Compound; Symmetry; Theory; Result
tetragonal Ag1 Au5 Si1; P4/mmm, tetragonal; r2SCAN; "Ag 4d PDOS per atom integrated over occupied states 9.9; mean energy of the filled silver 4d states measured from the Fermi level -4.46 eV; Au 5d PDOS per atom integrated over occupied states 9.7; mean energy of the filled gold 5d states measured from the Fermi level -4.79 eV; Si 3p PDOS per atom integrated over occupied states 3.1; mean energy of the filled silicon 3p states measured from the Fermi level -4.93 eV"
cubic Co1 Eu1 H6 Na1; F-43m, cubic; r2SCAN; "H 1s PDOS per atom integrated over occupied states 1.2; mean energy of the filled hydrogen 1s states measured from the Fermi level -4.91 eV"
orthorhombic Ac1 Cs1 Se3 Zn1; Cmcm, orthorhombic; r2SCAN+rVV10; "Cs 5p PDOS per atom integrated over occupied states 6.0; band center ε_5p − E_VBM of occupied Cs states -7.54 eV; Zn 3d PDOS per atom integrated over occupied states 10; band center ε_3d − E_VBM of occupied Zn states -6.06 eV; Ac 6d PDOS per atom integrated over occupied states 1.9; Ac 5f PDOS per atom integrated over occupied states 0.5"
monoclinic C11H13NO; P21, monoclinic; r2SCAN+rVV10; "N 2p PDOS per atom integrated over occupied states 3.3; band center ε_2p − E_VBM of occupied N states -4.40 eV"
Ag3HfF8; Pm-3m; r2SCAN; "Ag 4d PDOS per atom integrated over occupied states 9.7; mean energy of the filled silver 4d states measured from the Fermi level -1.12 eV; Hf 5d PDOS per atom integrated over occupied states 1.4; mean energy of the filled hafnium 5d states measured from the Fermi level -5.04 eV; F 2p PDOS per atom integrated over occupied states 5.6; mean energy of the filled fluorine 2p states measured from the Fermi level -3.84 eV"
Gd2RhGa4Ge2; I4/mmm; r2SCAN; "Ge 4p PDOS per atom integrated over occupied states 2.8; mean energy of the filled germanium 4p states measured from the Fermi level -2.59 eV"
rhombohedral N1 P3 S3 Sc8; R-3m, rhombohedral; r2SCAN; "Sc 3d PDOS per atom integrated over occupied states 1.8; mean energy of the filled scandium 3d states measured from the Fermi level -2.90 eV; P 3p PDOS per atom integrated over occupied states 4.1; mean energy of the filled phosphorus 3p states measured from the Fermi level -3.44 eV; N 2p PDOS per atom integrated over occupied states 4.3; mean energy of the filled nitrogen 2p states measured from the Fermi level -4.15 eV"
La5Co2Cu5; C2/m; r2SCAN; "La 5d PDOS per atom integrated over occupied states 2.4; mean energy of the filled lanthanum 5d states measured from the Fermi level -1.93 eV; La 4f PDOS per atom integrated over occupied states 0.2; mean energy of the filled lanthanum 4f states measured from the Fermi level -1.61 eV; Co 3d PDOS per atom integrated over occupied states 7.9; mean energy of the filled cobalt 3d states measured from the Fermi level -1.62 eV"
LiMgPd4Sn2; R-3m; r2SCAN; "Pd 4d PDOS per atom integrated over occupied states 9.5; mean energy of the filled palladium 4d states measured from the Fermi level -3.30 eV; Sn 5s PDOS per atom integrated over occupied states 1.4; mean energy of the filled tin 5s states measured from the Fermi level -8.24 eV; Sn 5p PDOS per atom integrated over occupied states 3.0; mean energy of the filled tin 5p states measured from the Fermi level -3.60 eV"
half-Heusler LiCdSb; -; r2SCAN+rVV10; "Cd 4d PDOS per atom integrated over occupied states 10; band center ε_4d − E_VBM of occupied Cd states -9.15 eV; Sb 5s PDOS per atom integrated over occupied states 1.7; band center ε_5s − E_VBM of occupied Sb states -9.53 eV; Sb 5p PDOS per atom integrated over occupied states 4.7; band center ε_5p − E_VBM of occupied Sb states -2.48 eV"
rhombohedral Ag1 As1 I6 K2; R3, rhombohedral; r2SCAN+rVV10; "As 4p PDOS per atom integrated over occupied states 2.7; I 5p PDOS per atom integrated over occupied states 5.4; band center ε_5p − E_VBM of occupied I states -1.40 eV"
rhombohedral Ru4 Sb1 Zr3; R-3m, rhombohedral; r2SCAN; "Sb 5p PDOS per atom integrated over occupied states 3.3; mean energy of the filled antimony 5p states measured from the Fermi level -5.28 eV"